Computed values

[DFT-LDA] Pt1 Ru1 [No. 221]: electronic density of states near the Fermi level (within about 0.2 eV) = 1.349 states/eV per atom, Fermi-surface average of v_F = 4.165 10⁵ m/s
[DFT-LDA] Bi2 In1 Sb3 Te9 [No. 156], Sn(Bi) (site 1 of 2), 1 of 6 replaced (remark: doubtful: it includes the strain energy of another functional's geometry): energy of substitution = 0.16 eV
[r2SCAN+rVV10] Tl3NbSe4 [I-43m]: bulk/shear modulus ratio = 3.43, v_l = 2.27 km/s, transverse wave speed c_T = 1.04 km/s, average acoustic velocity = 1.17 km/s, T_Debye = 112 K, amorphous limit of the lattice thermal conductivity = 0.25 W m-1 K-1
[r2SCAN meta-GGA] Fe1 Rh2 Si1 [No. 139]: mean Bader basin volume V_Bader of Rh = 15.4 Å³, mean Bader basin volume V_Bader of Fe = 9.5 Å³, mean Bader basin volume V_Bader of Si = 11.3 Å³
[r2SCAN+rVV10] Cs2 Nb1 Ni1 S4 [No. 70]: distance between the nearest nickel and sulfur atoms = 2.28 Å, distance between the nearest niobium and sulfur atoms = 2.29 Å, distance between the nearest cesium and sulfur atoms = 3.57 Å
[GGA-PBEsol] ordered Fe3Ga0.5In0.5 [No. 123]: compression modulus = 182 GPa
[HSE06 hybrid DFT] Cl2 Pb2 Si1 Sr1 [No. 71]: calculated band gap = 0.00 eV
[r2SCAN+rVV10] C6H14ClNO6 [No. 4]: C46 = -0.4 GPa
[r2SCAN+rVV10] trigonal dititanium oxide (10-10) deposited on monoclinic LSO(20-1) (remark: this method failed a lab check: work of separation): work of separation per unit area = 1.97 J/m²
[r2SCAN meta-GGA] Fe4 Hf3 Sc1 [No. 166]: real dielectric function ε_1(633 nm) = 6.7, absorptive part ε_2 of the complex permittivity for 633 nm light = 28
[r2SCAN+U] Ca1 Mo1 O6 Sb1 [No. 15], evaluated at temperature T = 300 K: cubic-to-harmonic force ratio in percent at classical thermal displacements = 15, four-phonon scattering as a percentage of all scattering of heat-carrying phonons = 4, coherence contribution to lattice thermal conductivity in percent = 13
[GGA-PBEsol] Ge1 Ni1 V1 [No. 187], [0001], [1-100] shear strain component = +3%: electronic density of states near the Fermi level (within about 0.2 eV) = 1.066 states/eV per atom, Fermi-surface average of v_F = 1.828 10⁵ m/s, strain-induced change in total energy = 2.921 meV/atom, shearing stress = 2.489 GPa
[r2SCAN with HSE06 band edges] amorphous zirconia with a MoTi overlayer (remark: a learned potential made the glass; doubtful): p-type SBH = 4.069 eV
[r2SCAN with HSE06's shift] amorphous Ge–Te–Se (36 at.% Ge, 27 at.% Te and 37 at.% Se) (remark: a learned potential made the glass; this method failed a lab check: Tauc gap, between like materials): calculated Tauc-plot optical bandgap = 0.907 eV
[r2SCAN meta-GGA] Pu5 Ru3 [No. 140]: distance between the nearest plutonium and ruthenium atoms = 2.82 Å
[r2SCAN+SOC] As2 Cu9 S12 Sb1 [No. 121], valence-band holes (remark: The undoped crystal's own electrons and holes change the coefficient by 10 μV/K or more up to 10²⁰ per cm³ at 300 K, up to 10²⁰ at 600 K and up to 10²¹ at 900 K, and the second set's often at heavier doping and lower temperature too. Those values hang on the overlap, and on giving electrons and holes the same relaxation time. r2SCAN can close a real gap. HSE06 gives these bands a gap of 0.62 eV): peak thermoelectric power factor per relaxation time at 300 K = 12 ×10¹⁰ W/(m K² s), peak thermoelectric power factor per relaxation time at 600 K = 30 ×10¹⁰ W/(m K² s), peak thermoelectric power factor per relaxation time at 900 K = 41 ×10¹⁰ W/(m K² s)